compound; symmetry; theory; remark; result
Ba₃Sc₂Bi₄; C2/m; r2SCAN+rVV10; -; volume of the conventional unit cell (Z = 2) 698.4 Å³
anhydrous calcium sulfate; F4̄3m; PBEsol+D3(BJ); -; "volume of the conventional unit cell (24 atoms) 604.2 Å³; volume per atom 25.17 Å³"
Ag₂CuAl₃; Cmmm; mBEEF; -; "volume of the conventional unit cell 181.7 Å³; number of formula units Z 2"
Mg₄Ni; I4/m; DFT-r2SCAN; -; volume of the conventional unit cell (Z = 2) 185.9 Å³
Dy₅Si₃B; P6₃/mcm; DFT-r2SCAN; -; volume of the conventional unit cell (Z = 2) 400.0 Å³
RbO3Br; R3m; DFT-r2SCAN; -; "volume of the conventional unit cell (hexagonal axes) 269.7 Å³; number of formula units Z 3; volume per atom 17.98 Å³"
Pt₂CuAl; P4/mmm; TM; -; "volume of the conventional unit cell 54.30 Å³; number of atoms in the cell 4; volume per atom 13.57 Å³"
C₁₈H₁₉F₂FeN₆O₃S₂; Cc; rVV10; doubtful; "volume of the conventional unit cell 2085 Å³; number of atoms in the cell 204"
HgZnTe₂; P4̄m2; DFT-PBEsol; -; "volume of the conventional unit cell 123.9 Å³; number of atoms in the cell 4"
SiGe; Iba2; DFT-r2SCAN; -; "volume of the conventional unit cell 313.2 Å³; number of atoms in the cell 16; volume per atom 19.57 Å³"
Mg4Ti5MoO16; P1; DFT-r2SCAN; -; "volume of the conventional unit cell 287.3 Å³; number of formula units Z 1"
cubic perovskite lanthanum iron oxide; -; MACE-MPA-0 (machine-learned potential); -; volume of the conventional unit cell (Z = 1) 61.73 Å³
Mg₈ZnCdO₁₀; P2/m; MACE-MPA-0 (machine-learned potential); -; "volume of the conventional unit cell 202.1 Å³; number of formula units Z 1"
rock-salt yttrium monosulphide; Fm3̄m; SCAN; -; volume of the conventional unit cell (Z = 4) 168.3 Å³
K2PbSTe; P21/m; DFT-PBEsol; -; "volume of the conventional unit cell 379.8 Å³; number of atoms in the cell 10"
Hf₂SnSSe₅; P3m1; PET-OMAD-S+D3(BJ) (machine-learned potential); -; volume of the conventional unit cell (Z = 1) 204.3 Å³